DFT results

Within r²SCAN, octalithium silicate (Li8SiO6) (P63cm) is found to have a pressure coefficient of the band gap dE_g/dP of 60.0 meV/GPa, a theoretical dE_g/d ln V of -5.07 eV, a theoretical volume deformation potential of the minimum direct band gap of -5.07 eV and a bulk modulus under hydrostatic loading of 84.6 GPa. Within r²SCAN, HgCd7Te8 (F-43m) is found to have a Fröhlich polaron binding energy Ep (hole) of 13 meV and an electron Fröhlich polaron binding energy of 5 meV. Within r²SCAN, Sc3PtIn3Ge2 (P-62m) is found to have an electronic density of states at the Fermi level N(EF) of 0.59 per eV per atom. ordered Mg0.75Cd0.25S (P-43m) was studied in Boltzmann equation in r2SCAN, where its fractional contribution of intermode tunnelling to κph at T = 300 K from the phonon Boltzmann equation in r2SCAN equals 1.83 %, its ratio of largest to smallest principal lattice thermal conductivity at 300 K from the phonon Boltzmann equation at the r²SCAN level equals 1.00, its r2SCAN phonon thermal conductivity κph in the direction of poorest heat conduction at 300 K equals 12.7 W m-1 K-1, its mean relative phonon linewidth at 300 K (BTE, r2SCAN) equals 0.94 % and its directionally averaged lattice thermal conductivity κL at 300 K from the r2SCAN phonon BTE equals 12.69 W m-1 K-1.